Computed values

BeZnS2 (P-4m2) / DFT (PBEsol) / directionally averaged long-wavelength refractive index: 2.395 / n_e − n_o: 0.024